{"compound": "intermetallic Y2CrFeIn", "space_group": "Pmmm, No. 47", "system": "1 + 1 superlattice", "method": "PET-OMat-S (machine-learned potential)", "volume [Å³ per atom]": 21.7}
{"compound": "amorphous Co74B20P6 (at.%)", "method": "r²SCAN", "remark": "a learned potential made the glass", "density [g/cm³]": 8.128, "mean coordination": 12, "mean bond length [Å]": 2.392, "formation energy [eV/atom]": -0.026}
{"compound": "rubidium tin magnesium telluride (Rb2SnMg2Te4)", "space_group": "C2/m, No. 12", "method": "MS1", "volume [Å³ per atom]": 37.2}
{"compound": "CdCuAs", "space_group": "I41md", "method": "r²SCAN", "density [g/cm³]": 7.307, "mean distance to the nearest neighbour [Å]": 2.543, "lattice constant a [Å]": 3.962, "lattice constant c [Å]": 14.53, "mean distance from the Cd site to its 12 nearest neighbours [Å]": 3.081}
{"compound": "In2HfSiO7", "space_group": "Cm, No. 8", "system": "Ge_{In}, 1 in 6", "method": "r²SCAN", "calculated widest gap near the Fermi level [eV]": 3.284, "calculated gap between filled and empty levels [eV]": 0.000}
{"compound": "intermetallic BaCuSn3", "space_group": "I4mm, No. 107", "method": "r²SCAN", "plasma frequency [eV]": 4.69, "rms Fermi velocity [×10⁵ m/s]": 9.49, "resistivity times mean free path [×10⁻¹⁶ Ω m²]": 23.1, "lowest plasma frequency [eV]": 2.14, "highest plasma frequency [eV]": 5.54, "resistivity times mean free path along best axis [×10⁻¹⁶ Ω m²]": 17.0}
{"compound": "(NH4)2HPO3·H2O", "space_group": "P21/c, No. 14", "method": "r²SCAN+rVV10", "electron mass (along a) [m_e]": 0.74, "electron mass (normal to the ab plane) [m_e]": 1.0, "electron mass (along b) [m_e]": 1.9}
{"compound": "Li2SiSe3", "space_group": "Cmc21, No. 36", "method": "r²SCAN", "calculated band gap [eV]": 2.72}
{"compound": "intermetallic KSrBi", "system": "(10-10)-cut slab, about 10 Å thick, with P for the outermost Bi", "method": "optPBE-vdW", "work function [eV]": 3.40}
{"compound": "intermetallic HfPt8", "space_group": "I4/mmm, No. 139", "system": "neutral O_{i}, 27-atom cell, Pt-rich", "method": "PBEsol", "remark": "doubtful", "defect formation energy [eV]": 1.71}
{"compound": "strontium calcium germanide (SrCa2Ge4)", "space_group": "Immm, No. 71", "method": "r²SCAN", "unscreened plasma energy of free electrons [eV]": 3.62, "least unscreened plasma energy over polarisations [eV]": 2.47, "lowest plasmon [eV]": 13.27, "sunlight absorbed by an opaque piece [%]": 56, "daylight through a 10 nm film [%]": 38, "width of hyperbolic range [eV]": 0.00}
{"compound": "intermetallic NiCuAl", "space_group": "Cmcm, No. 63", "method": "r²SCAN", "energy of the cheapest swap of two unlike atoms [eV]": 0.40}
{"compound": "barium strontium indium arsenide (BaSr2In2As4)", "space_group": "C2/m, No. 12", "method": "r²SCAN+rVV10 shifted to the HSE06 gap", "refractive index at long wavelengths": 3.72, "electronic permittivity": 13.8, "refractive index at 589 nm": 3.57, "birefringence at long wavelengths": 1.339, "birefringence at 589 nm": 0.220, "onset of direct absorption at 1 per μm [eV]": 0.61}
{"compound": "barium nickel phosphide (BaNi2P2)", "space_group": "I4/mmm, No. 139", "method": "r²SCAN", "phonon energy below which half of the resistivity at 77 K lies [meV]": 12}
{"compound": "anorthite (CAS2)", "space_group": "P-1, No. 2", "method": "r²SCAN", "energy of formation [eV per atom]": -3.24, "observed": "formation enthalpy = -4227.9 kJ/mol (298 K)"}
{"compound": "zinc tungsten nitride (Zn3WN4)", "space_group": "I-42m, No. 121", "method": "r²SCAN", "bulk modulus [GPa]": 163}